DFT results

AgF₂H (space group P6₃/mmc, #194)
functional: DFT (PBEsol)
cell volume (Z = 2): 110.5 Å³
volume per atom: 13.81 Å³